Simulation summary

BaPd4SbAs2 (P4/mmm); r2SCAN; density 8.44 g/cm³; hydrostatic bulk modulus 91.7 GPa; longitudinal sound speed 3.86 km/s; transverse sound speed 1.72 km/s; mean sound speed 1.94 km/s; Debye temperature 211 K
Sc2AuGa (P4/mmm); r2SCAN; energy of formation -0.7 eV per atom
MgV4O9 (P4/n); r²SCAN+U; mean Bader charge (Mg) 1.80 e; mean Bader charge (V) 2.11 e; mean Bader charge (O) -1.14 e
W2CoNi6 (C2/m); r2SCAN; states at Fermi level with spin-orbit coupling 0.77 per eV per atom; cohesive energy with spin-orbit coupling 5.21 eV/atom
PtS2 on MoTe2; r²SCAN+rVV10; binding energy 16.1 meV/Å²; spacing 3.59 Å; interface dipole 0.194 eV
beta-HfMo2O8 (C2/c); r2SCAN; depth of the self-trapped hole's level 1.73 eV; hole self-trapping energy 0.543 eV
nine-layer rhombohedral BaRuO3, selenium on the ruthenium site (Se_Ru) (site 1 of 2), sublattice concentration 1/6; r²SCAN+SOC; density of states within about 0.4 eV of the Fermi level 0.547 states/eV per atom
KSnF3 (P-1); r2SCAN; energy above hull 0.0 meV/atom; cohesive energy 4.06 eV/atom; density 3.83 g/cm³; formation energy with spin-orbit coupling -2.705 eV/atom
MnRhSb (F-43m), (110) surface, 8.5 Å film; PBEsol+DMFT; largest lasting moment of a d shell in the paramagnet 4.004 μB; largest instantaneous moment of a d shell 4.085 μB
Al2GeSe (I-42d), under biaxial strain of -2.4% in the (001) plane, other dimensions fixed; r²SCAN+D3(BJ); hole mass (harmonic mean over directions) 0.476 m_e; energy relative to the unstrained cell 13.44 meV/atom; mean in-plane stress, positive in tension -3.920 GPa
CsRbGeSe2S (C2/m); r²SCAN+rVV10; energy above hull 0.0 meV/atom; cohesive energy 3.44 eV/atom; density 3.95 g/cm³
Tl2Ca3F8 (C2/m); r²SCAN+rVV10; distance to the next valence band 0.17 eV
CrCo5Al4 (P4/mmm); r²SCAN + spin-orbit coupling; spin magnetisation 0.38 T
MoSeS on MoSeTe; r²SCAN+rVV10 with HSE06 band edges; electron barrier from the lower sheet into the upper -0.854 eV
Sr3Ir4Al4 (I-43m); r2SCAN; field gradient Vzz (Sr) -11.2 ×10²¹ V/m²; field gradient's asymmetry (Sr) 0.00; quadrupole coupling size (Sr) 82.9 MHz; highest NQR line (Sr) 13.8 MHz; field gradient Vzz (Al) -3.95 ×10²¹ V/m²; field gradient's asymmetry (Al) 0.00
Sc3AuGa3Ge2 (P-62m), cell parameters taken from Sc3NiGa3Ge2; r2SCAN; density of states within about 0.2 eV of the Fermi level 0.512 states/eV per atom